{"formula": "Ra4LuIr3O12", "sg": "R-3m", "xc": "DFT-r2SCAN", "unit cell volume (hexagonal axes) [Å³]": 898.2, "number of atoms in the cell": 60, "volume per atom [Å³]": 14.97}
{"formula": "MnSe", "sg": "Fm-3m", "xc": "DFT-PBEsol", "remark": "not the ground state", "unit cell volume (8 atoms) [Å³]": 143.4, "volume per atom [Å³]": 17.93}
{"formula": "HfRu5", "sg": "F-43m", "xc": "SevenNet-0 (machine-learned potential)", "cell volume [Å³]": 369.0, "number of formula units Z": 4}
{"formula": "Cu2AgLiI4", "sg": "P-42m", "xc": "r2SCAN+rVV10", "unit cell volume [Å³]": 225.1, "number of atoms in the cell": 8, "volume per atom [Å³]": 28.14}